DFT results

We ran LAK on NiPt [Pm-3m] and found that its unit cell volume (2 atoms) is 27.13 Å³.

When Ag2 Al1 S2 Sc1 Te2 [C2] is calculated with HSE06 hybrid DFT, the unit cell volume (16 atoms) is 437.8 Å³.

When F3 Sn1 Tl1 [R3m] is calculated with r2SCAN meta-GGA, the unit cell volume (hexagonal axes) is 311.4 Å³, the number of atoms in the cell is 15 and the volume per atom is 20.76 Å³.

We ran DFT-LDA on Se1 Zn1 [P4<sub>2</sub>/mnm] and found that its unit cell volume (Z = 4) is 183.7 Å³.